DFT results

According to HSE06, a neutral rubidium vacancy in ordered Cs₀.₅Rb₀.₅S (space group Imm2, orthorhombic) (relative to the pure elements, supercell of 32 atoms) (remark: doubtful: it includes the strain energy of another functional's geometry) has an E_f of 2.84 eV.

At the r2SCAN level, a neutral Mo vacancy in W3Mo (space group Immm) (Mo-rich) shows an E_f of 3.58 eV.

At the r2SCAN level, a neutral boron vacancy in rhombohedral tetraboron carbide (18h site at (0.17, 0.83, 0.14), B-rich conditions) shows an E_f of 4.66 eV.

According to rSCAN, a neutral ruthenium vacancy in IrRuNbMg (space group F4̄3m, cubic) (relative to the pure elements, supercell of 32 atoms) (remark: doubtful: it includes the strain energy of another functional's geometry) has an E_f of 1.68 eV.

At the HSE06 level, a neutral zinc vacancy (site 4 of 7) in Zn₇HgS₄Te₄ (space group P3m1, trigonal) (relative to the pure elements, supercell of 48 atoms) (remark: doubtful: it includes the strain energy of another functional's geometry) shows an E_f of 2.35 eV.

According to r2SCAN, a neutral Ge vacancy in Fe13Ge3 (space group Pm-3m) (Ge-rich) (remark: ends as Fe on Ge's site beside a vacancy of Fe) has an E_f of 1.18 eV.

According to r2SCAN, a neutral palladium vacancy in PdPt₂Ti₂ (space group P4/mbm, tetragonal) (relative to the pure elements, supercell of 30 atoms) has an E_f of 2.19 eV.

According to rVV10, a neutral antimony-on-sulfur antisite defect (next to 1 H) in HSbS₂ (space group P1̄, triclinic) (relative to the pure elements, supercell of 32 atoms) has an E_f of 1.97 eV.

At the MACE-MPA-0 (machine-learned potential) level, a neutral titanium vacancy in ZnNbTi₂ (space group I4/mmm, tetragonal) (relative to the pure elements, supercell of 36 atoms) shows an E_f of 2.10 eV.

At the LDA level, a neutral yttrium vacancy in Ir₄Y₂Ge₃Si (space group P4̄m2, tetragonal) (relative to the pure elements, supercell of 40 atoms) (remark: doubtful: it includes the strain energy of another functional's geometry) shows an E_f of 5.17 eV.

At the PET-OMat-S (machine-learned potential) level, a neutral chromium vacancy (site 2 of 2) in MoNbCr₂N₄ (space group P3m1, trigonal) (relative to the pure elements, supercell of 32 atoms) shows an E_f of 0.57 eV.

At the HSE06 level, a neutral zirconium vacancy in Al₃Au₂IrZrHf₂ (space group Amm2, orthorhombic) (relative to the pure elements, supercell of 36 atoms) (remark: doubtful: it includes the strain energy of another functional's geometry) shows an E_f of 3.99 eV.

At the PBEsol level, a neutral zinc-on-magnesium antisite defect in ZnCd₂MgS₄ (space group I4̄, tetragonal) (relative to the pure elements, supercell of 32 atoms) shows an E_f of 1.23 eV.

According to OFR2, a neutral phosphorus-on-tellurium antisite defect in UPTe (space group I4/mmm, tetragonal) (relative to the pure elements, supercell of 30 atoms) (remark: doubtful: it includes the strain energy of another functional's geometry) has an E_f of 0.15 eV.

At the SCAN+rVV10 level, a neutral N vacancy in ZrMo2N3 (space group P63/mcm) (36-atom cell, from the pure elements) (remark: doubtful: it includes the strain energy of another functional's geometry) shows an E_f of 2.97 eV.

According to r2SCAN, a neutral yttrium vacancy in Fe₄YSi₂ (space group Pnnm, orthorhombic) (yttrium chemical potential at its upper limit) has an E_f of 4.35 eV.

According to r2SCAN, a neutral titanium vacancy (15-fold site) in CuTi₅Sb₂ (space group C2/c, monoclinic) (relative to the pure elements, supercell of 32 atoms) has an E_f of 2.12 eV.

At the r2SCAN+SOC level, a neutral Cd vacancy (site 1 of 4) in Cd4ZnS4Te (space group Cm) (30-atom cell, from the pure elements) (remark: doubtful: it includes the strain energy of another functional's geometry) shows an E_f of 3.07 eV.

At the r2SCAN level, a neutral germanium vacancy in orthorhombic Ru₂Ge₃ (under germanium-rich conditions, 8d position at fractional coordinates 0.17, 0.07, 0.59) shows an E_f of 2.93 eV.

According to OFR2, the neutral barium self-interstitial in NiBa₂O₄ (space group I4/mmm, tetragonal) (relative to the pure elements, supercell of 35 atoms) (remark: doubtful: it includes the strain energy of another functional's geometry) has an E_f of -0.08 eV.

At the r2SCAN+rVV10 level, a neutral Sn vacancy in KSnSb (space group P63mc) (Sn-rich) shows an E_f of 1.80 eV.

According to WC, a neutral interstitial nitrogen atom in In₃RhMg₂ (space group Pmma, orthorhombic) (relative to the pure elements, supercell of 24 atoms) (remark: doubtful: it includes the strain energy of another functional's geometry) has an E_f of 0.94 eV.

According to r2SCAN+rVV10, a neutral germanium vacancy in ordered GeSe₀.₈₇₅S₀.₁₂₅ (space group P1̄, triclinic) (Wyckoff position 2i (0.09, 0.22, 0.12), Ge-rich limit) has an E_f of 1.27 eV.

According to LDA, a neutral F interstitial in Ga6AlAs7 (space group C2) (56-atom cell, from the pure elements) (remark: doubtful: it includes the strain energy of another functional's geometry) has an E_f of -2.73 eV.

At the PBEsol level, a neutral sulfur-on-bromine antisite defect in a sheet of ZrS₂Br₂ (relative to the pure elements, supercell of 30 atoms) shows an E_f of 1.94 eV.

At the HSE06 level, a neutral aluminum vacancy in AlZn₄Au₃Ba₂ (space group P4̄m2, tetragonal) (relative to the pure elements, supercell of 40 atoms) (remark: doubtful: it includes the strain energy of another functional's geometry) shows an E_f of 0.70 eV.

According to r2SCAN, a neutral La-on-Rb antisite (site 2 of 2) in Rb3LaCl6 (space group R-3) (30-atom cell, from the pure elements) (remark: doubtful: it includes the strain energy of another functional's geometry) has an E_f of 1.71 eV.

According to PBEsol, a neutral iron-on-germanium antisite defect in FeMn₄Ge₃ (space group P3̄1m, trigonal) (relative to the pure elements, supercell of 32 atoms) has an E_f of 1.40 eV.

At the r2SCAN+rVV10 level, a neutral aluminum-on-antimony antisite defect (site 6 of 7) in Al₂Ga₅Sb₇ (space group R3m, rhombohedral) (relative to the pure elements, supercell of 42 atoms) (remark: doubtful) shows an E_f of 1.86 eV.

At the HSE06 level, a neutral magnesium-on-copper antisite defect in CuY₂Mg₃ (space group R3̄m, rhombohedral) (relative to the pure elements, supercell of 24 atoms) (remark: doubtful: it includes the strain energy of another functional's geometry) shows an E_f of 0.03 eV.

According to HSE06, a neutral gallium vacancy in Al₆Ga₂Sr (space group P4/mmm, tetragonal) (relative to the pure elements, supercell of 36 atoms) (remark: doubtful: it includes the strain energy of another functional's geometry) has an E_f of 0.73 eV.

At the PBEsol+D3 level, a neutral interstitial copper atom in Ga₄SrBaO₈ (space group P3̄1m, trigonal) (relative to the pure elements, supercell of 42 atoms) (remark: doubtful: it includes the strain energy of another functional's geometry) shows an E_f of 3.34 eV.